When Ba2Ca(BO3)2 (C2/m, no. 12) is calculated with hybrid DFT (HSE06), the calculated band gap is 5.89 eV. When ScNi3Ga2 (P6_3/mmc, no. 194) (-3% uniaxial strain along [0001], other dimensions held) is calculated with hybrid DFT (HSE06), the calculated band gap is 0.00 eV. We ran hybrid DFT (HSE06) on C32H26O8 (P-1, no. 2) and found that its calculated band gap is 2.48 eV. When CsTl2MnCl5 (I4/mcm, no. 140) is calculated with hybrid DFT (HSE06), the calculated band gap is 4.32 eV. We ran hybrid DFT (HSE06) on the (100) face of MgPdAu6 (I4/mmm, no. 139) (4.0 Å film) and found that its calculated band gap is 0.00 eV. We ran hybrid DFT (HSE06) on CaEu(CN2)Br2 (Cm, no. 8) and found that its calculated band gap is 3.28 eV. When BaVI4 (P2/m, no. 10) (spins parallel) is calculated with LDA+U, the calculated band gap is 2.05 eV. When DyAg2Al2 (P4/nmm, no. 129) is calculated with DFT (r2SCAN) (remark: 4f levels left out), the calculated band gap is 0.00 eV. We ran TASK on HfPtS4 (P1, no. 1) (at 3 GPa) and found that its calculated band gap is 1.12 eV. When NaLiMgGeSe4 (I-4, no. 82) is calculated with hybrid DFT (HSE06), the calculated band gap is 2.97 eV. When Cs4SnO4 (P21/c) is calculated with r2SCAN+rVV10, the calculated band gap is 3.18 eV. We ran DFT (r2SCAN) on Ga16Al15Si2As31 (P1) and found that its calculated band gap is 1.45 eV.